DFT results

C5H10BrN3O (space group No. 2) was studied in r2SCAN+rVV10, where its E_hull equals 110 meV/atom, its cohesive energy of the solid equals 4.37 eV per atom and its crystallographic density D_x equals 1.78 g cm⁻³.
Na6Cu9P8O32 (space group No. 2) was studied in r2SCAN+U, where its heat of formation equals -2.00 eV per atom.